Within r2SCAN, ScMg4Pt15 [P4/mmm] is found to have an EFG tensor eigenvalue Vzz for Sc of -0.09 ×10²¹ V/m², a ηQ(Sc) of 0.00, a size of the Sc NMR quadrupolar coupling CQ of 0.495 MHz and a highest Sc NQR frequency of 0.106 MHz.
SrCaPdSi3 [Fmmm] was studied in r2SCAN, where its EFG tensor eigenvalue Vzz for Sr equals -2.80 ×10²¹ V/m², its ηQ(Sr) equals 0.69, its size of the Sr NMR quadrupolar coupling CQ equals 20.7 MHz, its highest Sr NQR frequency equals 3.31 MHz, its EFG tensor eigenvalue Vzz for Ca equals 0.76 ×10²¹ V/m² and its ηQ(Ca) equals 0.83.
Within r2SCAN, monoclinic Ag2Mg3Sc2 [C2/m, monoclinic] is found to have an EFG tensor eigenvalue Vzz for Sc of 1.06 ×10²¹ V/m², a ηQ(Sc) of 0.51, a size of the Sc NMR quadrupolar coupling CQ of 5.62 MHz, a highest Sc NQR frequency of 1.17 MHz, an EFG tensor eigenvalue Vzz for Ag of 7.20 ×10²¹ V/m² and a ηQ(Ag) of 0.60.
CdHf(PO4)2 [C2/m] was studied in r2SCAN, where its EFG tensor eigenvalue Vzz for Cd equals -18.3 ×10²¹ V/m², its ηQ(Cd) equals 0.36, its EFG tensor eigenvalue Vzz for Hf equals -19.4 ×10²¹ V/m², its ηQ(Hf) equals 0.15, its size of the Hf NMR quadrupolar coupling CQ equals 1583 MHz and its highest Hf NQR frequency equals 338 MHz.
monoclinic AuSe4Te [C2/m, monoclinic] was studied in r2SCAN+rVV10, where its EFG tensor eigenvalue Vzz for Te equals -94.7 ×10²¹ V/m² and its ηQ(Te) equals 0.13.
Within r2SCAN, orthorhombic Ca2Cu2In [Cmmm, orthorhombic] is found to have an EFG tensor eigenvalue Vzz for Ca of -0.67 ×10²¹ V/m², a ηQ(Ca) of 0.06, a size of the Ca NMR quadrupolar coupling CQ of 0.658 MHz, a highest Ca NQR frequency of 0.141 MHz, an EFG tensor eigenvalue Vzz for Cu of 5.25 ×10²¹ V/m² and a ηQ(Cu) of 0.48.
Within r2SCAN, monoclinic FeGa2Zr8 [C2/m, monoclinic] is found to have an EFG tensor eigenvalue Vzz for Fe of 8.45 ×10²¹ V/m², a ηQ(Fe) of 0.02, an EFG tensor eigenvalue Vzz for Ga of 4.94 ×10²¹ V/m², a ηQ(Ga) of 0.54, a size of the Ga NMR quadrupolar coupling CQ of 20.4 MHz and a highest Ga NQR frequency of 10.7 MHz.
Within r2SCAN, rhombohedral AlCTi2 [R-3m, rhombohedral] is found to have an EFG tensor eigenvalue Vzz for Ti of 2.53 ×10²¹ V/m², a ηQ(Ti) of 0.00, a size of the Ti NMR quadrupolar coupling CQ of 15.1 MHz, a highest Ti NQR frequency of 3.24 MHz, an EFG tensor eigenvalue Vzz for Al of -4.86 ×10²¹ V/m² and a ηQ(Al) of 0.00.
CaSiAs2 [I-42d] was studied in r2SCAN, where its EFG tensor eigenvalue Vzz for As equals 13.2 ×10²¹ V/m², its ηQ(As) equals 0.79, its size of the As NMR quadrupolar coupling CQ equals 99.0 MHz and its highest As NQR frequency equals 54.4 MHz.
Within r2SCAN, cubic Co4Ge13Ho3 [Pm-3n, cubic] is found to have an EFG tensor eigenvalue Vzz for Co of 1.74 ×10²¹ V/m², a ηQ(Co) of 0.00, a size of the Co NMR quadrupolar coupling CQ of 17.7 MHz and a highest Co NQR frequency of 3.79 MHz.
rhombohedral La2SSb [R-3m, rhombohedral] was studied in r2SCAN+rVV10, where its EFG tensor eigenvalue Vzz for La equals 1.91 ×10²¹ V/m², its ηQ(La) equals 0.00, its size of the La NMR quadrupolar coupling CQ equals 9.50 MHz, its highest La NQR frequency equals 2.04 MHz, its EFG tensor eigenvalue Vzz for Sb equals 1.80 ×10²¹ V/m² and its ηQ(Sb) equals 0.00.
Within r2SCAN, monoclinic Hf6O13Rb2 [C2/m, monoclinic] is found to have an EFG tensor eigenvalue Vzz for Rb of 5.67 ×10²¹ V/m², a ηQ(Rb) of 0.36, a size of the Rb NMR quadrupolar coupling CQ of 18.3 MHz and a highest Rb NQR frequency of 9.35 MHz.
tetragonal ClCsEuI2 [P4/mbm, tetragonal] was studied in r2SCAN+rVV10, where its EFG tensor eigenvalue Vzz for Cl equals 2.05 ×10²¹ V/m², its ηQ(Cl) equals 0.00, its size of the Cl NMR quadrupolar coupling CQ equals 4.04 MHz and its highest Cl NQR frequency equals 2.02 MHz.
Within r2SCAN, tetragonal AsBeCuO4 [I-4, tetragonal] is found to have an EFG tensor eigenvalue Vzz for Cu of 6.30 ×10²¹ V/m², a ηQ(Cu) of 0.00, a size of the Cu NMR quadrupolar coupling CQ of 33.5 MHz, a highest Cu NQR frequency of 16.7 MHz, an EFG tensor eigenvalue Vzz for Be of -0.05 ×10²¹ V/m² and a ηQ(Be) of 0.00.
Within r2SCAN, monoclinic HO8Rb3Se2 [C2/c, monoclinic] is found to have an EFG tensor eigenvalue Vzz for H of -0.34 ×10²¹ V/m², a ηQ(H) of 0.47, a size of the H NMR quadrupolar coupling CQ of 0.023 MHz, a highest H NQR frequency of 0.020 MHz, an EFG tensor eigenvalue Vzz for Se of 7.11 ×10²¹ V/m² and a ηQ(Se) of 0.09.
Within r2SCAN, tetragonal AuFePdPt [P4mm, tetragonal] is found to have an EFG tensor eigenvalue Vzz for Fe of -0.42 ×10²¹ V/m², a ηQ(Fe) of 0.00, an EFG tensor eigenvalue Vzz for Pd of 0.43 ×10²¹ V/m², a ηQ(Pd) of 0.00, a size of the Pd NMR quadrupolar coupling CQ of 6.84 MHz and a highest Pd NQR frequency of 2.05 MHz.
Within r2SCAN, Ce2IrPdGe4 [Amm2] is found to have an EFG tensor eigenvalue Vzz for Pd of -2.86 ×10²¹ V/m², a size of the Pd NMR quadrupolar coupling CQ of 45.6 MHz and a highest Pd NQR frequency of 13.7 MHz.
orthorhombic B7FeTi3 [Cmcm, orthorhombic] was studied in r2SCAN, where its EFG tensor eigenvalue Vzz for Fe equals -1.75 ×10²¹ V/m² and its ηQ(Fe) equals 0.71.
Within r2SCAN, rhombohedral Ag2O6TeZr [R-3, rhombohedral] is found to have an EFG tensor eigenvalue Vzz for Te of -0.41 ×10²¹ V/m², a ηQ(Te) of 0.00, an EFG tensor eigenvalue Vzz for O of 10.8 ×10²¹ V/m², a ηQ(O) of 0.18, a size of the O NMR quadrupolar coupling CQ of 6.67 MHz and a highest O NQR frequency of 1.99 MHz.
rhombohedral In2Mg3 [R-3m, rhombohedral] was studied in r2SCAN, where its EFG tensor eigenvalue Vzz for In equals -12.7 ×10²¹ V/m², its ηQ(In) equals 0.00, its size of the In NMR quadrupolar coupling CQ equals 236 MHz and its highest In NQR frequency equals 39.4 MHz.
Within r2SCAN, monoclinic MnPd6Rh [C2/m, monoclinic] is found to have an EFG tensor eigenvalue Vzz for Mn of -0.46 ×10²¹ V/m², a ηQ(Mn) of 0.09, a size of the Mn NMR quadrupolar coupling CQ of 3.70 MHz, a highest Mn NQR frequency of 1.11 MHz, an EFG tensor eigenvalue Vzz for Rh of -0.70 ×10²¹ V/m² and a ηQ(Rh) of 0.10.
Within r2SCAN, RbRa2IO6 [R-3] is found to have an EFG tensor eigenvalue Vzz for Rb of 3.46 ×10²¹ V/m², a ηQ(Rb) of 0.00, a size of the Rb NMR quadrupolar coupling CQ of 11.2 MHz, a highest Rb NQR frequency of 5.58 MHz, an EFG tensor eigenvalue Vzz for Ra of 8.28 ×10²¹ V/m² and a ηQ(Ra) of 0.00.
Within r2SCAN+rVV10, monoclinic AmO2(H2AsO4)2·H2O [C2/c, monoclinic] is found to have an EFG tensor eigenvalue Vzz for As of -5.05 ×10²¹ V/m², a ηQ(As) of 0.49, a size of the As NMR quadrupolar coupling CQ of 38.0 MHz and a highest As NQR frequency of 19.7 MHz.
La8Cu2Zn [C2/m] was studied in r2SCAN, where its EFG tensor eigenvalue Vzz for Cu equals 4.19 ×10²¹ V/m², its ηQ(Cu) equals 0.68, its size of the Cu NMR quadrupolar coupling CQ equals 22.3 MHz, its highest Cu NQR frequency equals 12.0 MHz, its EFG tensor eigenvalue Vzz for Zn equals -1.66 ×10²¹ V/m² and its ηQ(Zn) equals 0.14.
monoclinic Ba3Bi2Sn2 [C2/m, monoclinic] was studied in r2SCAN+rVV10, where its EFG tensor eigenvalue Vzz for Sn equals -23.2 ×10²¹ V/m², its ηQ(Sn) equals 0.58, its EFG tensor eigenvalue Vzz for Bi equals 80.0 ×10²¹ V/m², its ηQ(Bi) equals 0.68, its size of the Bi NMR quadrupolar coupling CQ equals 816 MHz and its highest Bi NQR frequency equals 131 MHz.
Ag3SeS [P-1] was studied in r2SCAN, where its EFG tensor eigenvalue Vzz for Se equals -9.85 ×10²¹ V/m², its ηQ(Se) equals 0.29, its EFG tensor eigenvalue Vzz for S equals -5.13 ×10²¹ V/m², its ηQ(S) equals 0.20, its size of the S NMR quadrupolar coupling CQ equals 8.61 MHz and its highest S NQR frequency equals 4.33 MHz.
tetragonal BaPdSiSn2 [I4mm, tetragonal] was studied in r2SCAN, where its EFG tensor eigenvalue Vzz for Ba equals 4.71 ×10²¹ V/m², its ηQ(Ba) equals 0.00, its size of the Ba NMR quadrupolar coupling CQ equals 26.9 MHz, its highest Ba NQR frequency equals 13.4 MHz, its EFG tensor eigenvalue Vzz for Pd equals -3.62 ×10²¹ V/m² and its ηQ(Pd) equals 0.00.
Bi4MgS7 [Cm] was studied in r2SCAN+rVV10, where its EFG tensor eigenvalue Vzz for Mg equals -1.67 ×10²¹ V/m², its ηQ(Mg) equals 0.15, its size of the Mg NMR quadrupolar coupling CQ equals 8.04 MHz and its highest Mg NQR frequency equals 2.40 MHz.
orthorhombic perovskite O3SrTc [Pnma, orthorhombic] was studied in r2SCAN, where its EFG tensor eigenvalue Vzz for Sr equals -3.22 ×10²¹ V/m², its ηQ(Sr) equals 0.67, its size of the Sr NMR quadrupolar coupling CQ equals 23.7 MHz, its highest Sr NQR frequency equals 3.80 MHz, its EFG tensor eigenvalue Vzz for Tc equals 0.34 ×10²¹ V/m² and its ηQ(Tc) equals 0.44.
Within r2SCAN, tetragonal BiCu4P2Sr [P4/mmm, tetragonal] is found to have an EFG tensor eigenvalue Vzz for Sr of -0.63 ×10²¹ V/m², a ηQ(Sr) of 0.00, a size of the Sr NMR quadrupolar coupling CQ of 4.66 MHz, a highest Sr NQR frequency of 0.777 MHz, an EFG tensor eigenvalue Vzz for Cu of -4.22 ×10²¹ V/m² and a ηQ(Cu) of 0.04.
Within r2SCAN, orthorhombic H4LuNi [Cmcm, orthorhombic] is found to have an EFG tensor eigenvalue Vzz for Lu of 9.32 ×10²¹ V/m², a ηQ(Lu) of 0.34, a size of the Lu NMR quadrupolar coupling CQ of 786 MHz and a highest Lu NQR frequency of 166 MHz.
Within r2SCAN, monoclinic CGe2Mn2ScY [Cm, monoclinic] is found to have an EFG tensor eigenvalue Vzz for C of -2.01 ×10²¹ V/m² and a ηQ(C) of 0.05.